| crystal | space group | functional | B [GPa] |
|---|---|---|---|
| TiNb2Zn | P4mm, No. 99 | r2SCAN meta-GGA | 131 |
| CeB4 (cerium tetraboride) | P4/mbm, No. 127 | r2SCAN meta-GGA | 178 |
| Ti3RuSe6 | R-3, No. 148 | r2SCAN meta-GGA | 68.7 |
| Th5Bi3 | P63/mcm, No. 193 | r²SCAN+rVV10 | 73.4 |
| Cu2V6O15 | P-1, No. 2 | r²SCAN+U | 75.5 |
| Na2Sm2Ti3O10 | I4/mmm, No. 139 | r2SCAN meta-GGA | 135 |
| Hg2Te2O7 | C2/c | r2SCAN meta-GGA | 84.1 |
| CaLa2SnO | P4/mmm, No. 123 | r²SCAN+rVV10 | 68.2 |